compound, symmetry, theory, result
rock-salt rubidium chloride, -, r²SCAN, cell volume V (Z = 4) 289.4 Å³; volume per atom 36.18 Å³
CoNi8Cu6, I4/m, r²SCAN, unit cell volume 326.4 Å³; number of formula units Z 2